Calculations on MgSb4Te7 [No. 164] with vdW-DF3-opt2 yield a unit cell volume (Z = 1) of 379.3 Å³ and a volume per atom of 31.61 Å³.
Calculations on Pt10PbGe [No. 47] with HISS yield a unit cell volume (Z = 1) of 186.8 Å³.
With r2SCAN, we obtain for Zr6GaP2 [No. 189] a unit cell volume (9 atoms) of 174.3 Å³.
With PET-MAD-S 1.6+D3(BJ) (machine-learned potential), we obtain for zinc-blende BP [No. 216] a unit cell volume of 92.42 Å³ and a number of atoms in the cell of 8.
Calculations on ordered W0.5Mo0.5N [No. 146] with PBEsol yield a unit cell volume (hexagonal axes, 36 atoms) of 354.8 Å³.
Calculations on ZrNbMo2N4 [P-3m1] with PBEsol yield a unit cell volume (16 atoms) of 166.9 Å³.
Calculations on Ca2SF2 [No. 164] with HSE06 yield a unit cell volume of 87.13 Å³ and a number of atoms in the cell of 5.
With LDA, we obtain for NaYF4 [No. 166] a unit cell volume (hexagonal axes, Z = 3) of 230.6 Å³.
With r2SCAN, we obtain for ZnBeO2 [No. 122] a unit cell volume of 143.4 Å³, a number of formula units Z of 4 and a volume per atom of 8.960 Å³.
With MACE-MPA-0+D3(BJ) (machine-learned potential), we obtain for Sr3Ca3Ga4P8 [No. 5] a unit cell volume of 827.0 Å³ and a number of atoms in the cell of 36.
With PBE+D3(BJ), we obtain for 3R-Nb2CS2 a unit cell volume (hexagonal axes, Z = 3) of 228.7 Å³.
Calculations on Ag5PS4Cl2 [No. 38] with PET-OMAD-S (machine-learned potential) yield a unit cell volume (Z = 2) of 493.0 Å³ and a volume per atom of 20.54 Å³.
Calculations on PdNi2InSb [No. 156] with MACE-MPA-0 (machine-learned potential) yield a unit cell volume (5 atoms) of 84.12 Å³.
Calculations on rock-salt CdO with LDA yield a unit cell volume (8 atoms) of 100.4 Å³.
With B3LYP, we obtain for TaMn2 Laves phase a unit cell volume of 191.5 Å³ and a number of atoms in the cell of 12.
Calculations on Ba5Sb2OTe [No. 123] with HSE06 yield a unit cell volume of 347.0 Å³ and a number of formula units Z of 1.
Calculations on Sn2FeTaO6 [P4/mmm] with PBE (remark: not the ground state) yield a unit cell volume of 128.4 Å³, a number of atoms in the cell of 10 and a volume per atom of 12.84 Å³.
With PBEsol, we obtain for NaO [No. 189] a unit cell volume (12 atoms) of 147.7 Å³.
Calculations on ordered TiIn0.5Ga0.5 [No. 123] with r2SCAN yield a unit cell volume of 68.98 Å³, a number of atoms in the cell of 4 and a volume per atom of 17.24 Å³.
With r²SCAN+U, we obtain for Y2V2O7 [No. 2] a unit cell volume (22 atoms) of 319.9 Å³ and a volume per atom of 14.54 Å³.
Calculations on RbPbH2 [No. 5] with N12-SX yield a unit cell volume of 485.8 Å³ and a number of atoms in the cell of 16.
With r²SCAN+SOC, we obtain for SrAgGa6 [No. 123] a unit cell volume (8 atoms) of 161.9 Å³ and a volume per atom of 20.24 Å³.
Calculations on LuNiGa5 [No. 123] with HSE06 yield a unit cell volume of 118.1 Å³, a number of atoms in the cell of 7 and a volume per atom of 16.87 Å³.
Calculations on TiReS3Se [No. 156] with HSE06+D3(BJ) yield a unit cell volume of 105.8 Å³, a number of formula units Z of 1 and a volume per atom of 17.63 Å³.
With HSE06, we obtain for K2CaCdBiSb [No. 24] a unit cell volume (24 atoms) of 862.2 Å³.
Calculations on Ta4InTe4Se4 [No. 216] with r2SCAN yield a unit cell volume of 1375 Å³ and a number of formula units Z of 4.
Calculations on NbRu7 [No. 35] with r²SCAN+SOC yield a unit cell volume (16 atoms) of 223.9 Å³ and a volume per atom of 14.00 Å³.
Calculations on Ti2Pd4Pt [No. 12] with r2SCAN yield a unit cell volume of 209.9 Å³, a number of atoms in the cell of 14 and a volume per atom of 14.99 Å³.
With MACE-MPA-0 (machine-learned potential), we obtain for HfTiN2O [No. 8] a unit cell volume of 332.2 Å³ and a number of atoms in the cell of 30.
Calculations on CuBC4N4 [No. 215] with N12 yield a unit cell volume (10 atoms) of 155.4 Å³ and a volume per atom of 15.54 Å³.
With r2SCAN, we obtain for m-HfO2 a unit cell volume (Z = 4) of 137.9 Å³.
With PBEsol, we obtain for LaRu2GeSi [No. 107] a unit cell volume of 178.2 Å³ and a number of formula units Z of 2.